Simulation summary

BaZnF₄ (barium zinc fluoride) [Cmc2₁] by BEEF-vdW -> formation enthalpy -3.25 eV/atom
SrYSe₂F [P4/nmm] by r²SCAN -> electron density-of-states effective mass 0.82 mₑ, effective DOS Nc (T = 300 K) 1.9e+19 per cm³, energy offset of the second conduction band from the first 0.53 eV, mh* 1.4 mₑ, mh* (DOS) 11 mₑ, effective density of states in the valence band at 300 K 9.1e+20 per cm³